Calculated properties

La2RuIn3 (P63/mmc)
functional: r2SCAN
resistivity times mean free path along worst axis: 50.6 ×10⁻¹⁶ Ω m²

P63/mmc WSe2(0001) on P63/mmc BaNiO3(10-10)
functional: r2SCAN+rVV10
work of separation: 0.354 J/m²
shortest distance across: 3.42 Å
interface dipole: 0.367 eV

In7GaTe3Se5 (P3m1), +3% biaxial strain in the (0001) plane, other dimensions held
functional: r2SCAN+D3(BJ)
energy relative to the unstrained cell: 13.71 meV/atom
mean in-plane stress, positive in tension: 2.240 GPa

TiAsSe4 (No. 12)
functional: r2SCAN+rVV10
unscreened plasma energy of free electrons: 2.98 eV
least unscreened plasma energy over polarisations: 1.42 eV
lowest plasmon: 7.42 eV
sunlight absorbed by an opaque piece: 59 %
daylight through a 10 nm film: 45 %
width of hyperbolic range: 0.30 eV

NbWRh6 (P-6m2)
functional: r2SCAN
field gradient Vzz (Nb): -2.63 ×10²¹ V/m²
field gradient's asymmetry (Nb): 0.00
quadrupole coupling size (Nb): 20.3 MHz
highest NQR line (Nb): 3.39 MHz
field gradient Vzz (W): -5.96 ×10²¹ V/m²
field gradient's asymmetry (W): 0.00

TiHf5C4N2 (No. 12)
functional: r2SCAN
mean distance from the Ti site to its 6 nearest neighbours: 2.267 Å

SrMnPdAs2 (I-4m2)
functional: r2SCAN
mean Bader charge (Sr): 1.44 e
mean Bader charge (Mn): 0.83 e
mean Bader charge (Pd): -0.45 e
mean Bader charge (As): -0.91 e

TlF (Pbcm)
functional: r2SCAN+rVV10
remark: without LO-TO splitting
highest zone-center phonon: 222 cm-1

BiMgCaCl (No. 166)
functional: LDA
calculated smallest direct gap: 1.233 eV

boron(III) chloride (BCl3) (No. 176)
functional: r2SCAN+rVV10
energy above hull: 0.0 meV/atom
cohesive energy: 3.73 eV/atom
density: 1.96 g/cm³
observed: BCl3 (hexagonal, P63): density 1.8 g/cm³ (calculated from crystal structure)

MoCa2O4 (No. 61)
functional: r2SCAN+U
elastic constant (C11): 191 GPa
elastic constant (C12): 133 GPa
elastic constant (C13): 99.7 GPa
elastic constant (C22): 204 GPa
elastic constant (C23): 100 GPa
elastic constant (C33): 221 GPa

ZnMg4Te5 (No. 160)
functional: PBEsol
elastic constant C13: 26.17 GPa
elastic constant C33: 65.08 GPa
elastic constant C44: 10.72 GPa
Poisson's ratio (Hill average): 0.347
longitudinal speed of sound in a polycrystal: 3.670 km/s
transverse speed of sound in a polycrystal: 1.775 km/s

CaF2 (Fm-3m), O on F's site
functional: HSE06
remark: shallow levels aren't counted
lowest stable charge: -1 e

Ni9WCr2 (No. 164)
functional: PBEsol+SOC
magnetic moment: 0.5 μB/atom

PbFCl-type barium hydride chloride
functional: r2SCAN
shear modulus: 19.2 GPa
Young's modulus: 48.9 GPa
Poisson ratio: 0.27
density: 4.12 g/cm³
hydrostatic bulk modulus: 35.6 GPa
universal anisotropy index: 0.25
observed: density 4.15 g/cm³ (PbFCl type)

Ac2ONI (No. 119)
functional: r2SCAN + SOC
valence spin splitting: 47 meV
conduction spin splitting: 0.00 meV

AlMgCu2S4 (No. 121)
functional: r2SCAN
states at the Fermi level: 0.47 per eV per atom

AlIr2Mg2 (No. 71)
functional: HSE06
density of states within about 0.2 eV of the Fermi level: 0.246 states/eV per atom

SrIr4Si3 (P4/mmm)
functional: r2SCAN
elastic constant (C11): 291 GPa
elastic constant (C12): 147 GPa
elastic constant (C13): 68.3 GPa
elastic constant (C33): 172 GPa
elastic constant (C44): 68.7 GPa
elastic constant (C66): 155 GPa

hafnium tin carbide (Hf2SnC) (No. 160)
functional: r2SCAN
wavelength (dip in reflectance): 550 nm
reflectance (dip in reflectance): 44 %

PbZn4S3Se2 (C2/m)
functional: PET-OMAD-S (machine-learned potential)
bulk modulus: 56 GPa

SmAuIn (P-62m)
functional: r2SCAN
reflectance (450 nm): 50 %
reflectance (550 nm): 52 %
reflectance (633 nm): 55 %
reflectance (650 nm): 54 %

Co6OF11 (No. 5)
functional: r2SCAN+U
hole mass (at 5° from the normal to the bc plane): 17 m_e
hole mass (along b): 18 m_e
hole mass (at 5° from c): 34 m_e

Sr2SbBr (No. 166), neutral vacant antimony site, 28-atom simulation cell
functional: HSE06
largest spin moment on one atom: 0.009 μB

NiMoAs (No. 189), lead substitutional on arsenic (3-fold site), 1 out of 9
functional: SG4
remark: doubtful: it includes the strain energy of another functional's geometry
substitution energy: 3.1 eV

SnAu5Ca6 (No. 71)
functional: r2SCAN
states at the Fermi level: 0.50 per eV per atom

Bi2Sr3Te2S4 (No. 166)
functional: r2SCAN+rVV10 and r2SCAN
strongest infrared line: 179 cm-1
strongest infrared line's intensity: 1573 km/mol
total infrared intensity: 5294 km/mol
highest polar longitudinal frequency: 287 cm-1

Zn3Rh4La2 (No. 64)
functional: r2SCAN
mean interband ε2 from 800 to 2500 nm: 43

ZnNiCoZr (No. 22), -1.5% (110) biaxial strain
functional: LDA
density of states within about 0.2 eV of the Fermi level: 0.685 states/eV per atom
mean Fermi velocity: 3.272 10⁵ m/s

Mg12InSn3 (P4/mmm), neutral Mg vacancy (site 5 of 5), 32-atom cell, from the pure elements
functional: HSE06
remark: doubtful: it includes the strain energy of another functional's geometry
formation energy: 0.6 eV

FeW3P6O24 (No. 1)
functional: r2SCAN+U
effective density of valence states at 300 K: 3.6e+20 per cm³
distance to the next valence band of its spin: 0.11 eV
distance to the valence top of the other spin: 1.71 eV

YGe3(001) on top of BAs(111)B
functional: r2SCAN+rVV10
shortest distance across: 2.00 Å
interface dipole: -1.14 eV